Calculated properties

Sn3Si6C (space group Imm2, #44), +3% biaxial strain in the (001) plane by GGA-PBEsol (remark: without LO-TO splitting) => maximum zone-center phonon frequency (no LO-TO splitting) 457 cm^-1
V6WSi (space group Pm-3) by HSEsol (remark: without LO-TO splitting) => maximum zone-center phonon frequency (no LO-TO splitting) 329 cm^-1
Mg5O2Te3 (space group I-4m2, #119) by MACE-MPA-0 (machine-learned potential) (remark: without LO-TO splitting) => maximum zone-center phonon frequency (no LO-TO splitting) 477 cm^-1
Ru2MoTi3 (space group P4/mmm, #123) by GAM (remark: without LO-TO splitting) => maximum zone-center phonon frequency (no LO-TO splitting) 348 cm^-1
CdPd2Zr (space group Fm-3m, #225) by GGA-PBEsol (remark: without LO-TO splitting) => maximum zone-center phonon frequency (no LO-TO splitting) 170 cm^-1
lead(II) metasilicate (space group Pm-3m, #221) by optPBE-vdW (remark: without LO-TO splitting) => maximum zone-center phonon frequency (no LO-TO splitting) 528 cm^-1
CaIn3 (space group Pm-3m) by PET-OMat-S (machine-learned potential) (remark: without LO-TO splitting) => maximum zone-center phonon frequency (no LO-TO splitting) 171 cm^-1
AgCa2O6I (space group R3, #146), +4.5% uniaxial strain along [1-100] by GGA-PBEsol (remark: without LO-TO splitting) => maximum zone-center phonon frequency (no LO-TO splitting) 654 cm^-1